Calculated properties

| compound | symmetry | functional | result |
|---|---|---|---|
| Ti2NbFe5B2 | P4/mbm | r2SCAN | formation energy relative to the convex hull 202 meV/atom; E_coh per atom 5.38 eV/atom; electronic density of states at the Fermi level N(EF) 0.42 per eV per atom; bare electronic specific heat coefficient γ 9.8 mJ/(mol K²); density ρ 7.45 g/cc |
| Sc3TaRh12 | P4/mmm | r2SCAN | formation energy relative to the convex hull 9 meV/atom; E_coh per atom 5.98 eV/atom; electronic density of states at the Fermi level N(EF) 0.86 per eV per atom; bare electronic specific heat coefficient γ 32.3 mJ/(mol K²); density ρ 10.94 g/cc; spin-orbit-corrected formation energy per atom -0.642 eV/atom |
| AgCuLa2 | Pmn21, no. 31 | r2SCAN | formation energy relative to the convex hull 20 meV/atom; E_coh per atom 3.85 eV/atom; electronic density of states at the Fermi level N(EF) 0.51 per eV per atom; bare electronic specific heat coefficient γ 4.84 mJ/(mol K²); density ρ 6.95 g/cc |
| Cu3Pd12Sn | P4/mmm, no. 123 | r2SCAN | formation energy relative to the convex hull 27 meV/atom; E_coh per atom 4.16 eV/atom; electronic density of states at the Fermi level N(EF) 1.05 per eV per atom; bare electronic specific heat coefficient γ 39.5 mJ/(mol K²); density ρ 11.27 g/cc; spin-orbit-corrected formation energy per atom -0.153 eV/atom |
| Ga2HfPd | P4/mmm, no. 123 | r2SCAN | formation energy relative to the convex hull 78 meV/atom; E_coh per atom 4.60 eV/atom; electronic density of states at the Fermi level N(EF) 0.40 per eV per atom; bare electronic specific heat coefficient γ 3.80 mJ/(mol K²); density ρ 10.74 g/cc; spin-orbit-corrected formation energy per atom -0.564 eV/atom |
| C2Hf2Ti | C2/m, no. 12 | r2SCAN | formation energy relative to the convex hull 50 meV/atom; E_coh per atom 7.40 eV/atom; electronic density of states at the Fermi level N(EF) 0.33 per eV per atom; bare electronic specific heat coefficient γ 3.90 mJ/(mol K²); density ρ 10.16 g/cc; spin-orbit-corrected formation energy per atom -0.871 eV/atom |
| C4IrY3 | Immm, no. 71 | r2SCAN | formation energy relative to the convex hull 79 meV/atom; E_coh per atom 6.70 eV/atom; electronic density of states at the Fermi level N(EF) 0.33 per eV per atom; bare electronic specific heat coefficient γ 6.24 mJ/(mol K²); density ρ 7.56 g/cc; spin-orbit-corrected formation energy per atom -0.460 eV/atom |
| AgBaSrZn | F-43m, no. 216 | r2SCAN | formation energy relative to the convex hull 67 meV/atom; E_coh per atom 2.22 eV/atom; electronic density of states at the Fermi level N(EF) 0.90 per eV per atom; bare electronic specific heat coefficient γ 8.44 mJ/(mol K²); density ρ 5.19 g/cc |
| Mg2SnN | P63/mmc | r2SCAN | formation energy relative to the convex hull 58 meV/atom; E_coh per atom 3.43 eV/atom; electronic density of states at the Fermi level N(EF) 0.24 per eV per atom; bare electronic specific heat coefficient γ 2.24 mJ/(mol K²); density ρ 4.46 g/cc; spin-orbit-corrected formation energy per atom -0.568 eV/atom |
| Ga4Mg3Pd2 | C2/m, no. 12 | r2SCAN | formation energy relative to the convex hull 8 meV/atom; E_coh per atom 3.19 eV/atom; electronic density of states at the Fermi level N(EF) 0.31 per eV per atom; bare electronic specific heat coefficient γ 6.66 mJ/(mol K²); density ρ 6.18 g/cc |
| Ba2O6OsSr | I4/m, no. 87 | r2SCAN | formation energy relative to the convex hull 0.0 meV/atom; E_coh per atom 5.55 eV/atom; electronic density of states at the Fermi level N(EF) 0.38 per eV per atom; bare electronic specific heat coefficient γ 9.1 mJ/(mol K²); density ρ 6.89 g/cc; spin-orbit-corrected formation energy per atom -2.454 eV/atom |
| BS2Y3 | Fddd, no. 70 | r2SCAN | formation energy relative to the convex hull 23 meV/atom; E_coh per atom 5.79 eV/atom; electronic density of states at the Fermi level N(EF) 0.19 per eV per atom; bare electronic specific heat coefficient γ 2.70 mJ/(mol K²); density ρ 4.53 g/cc |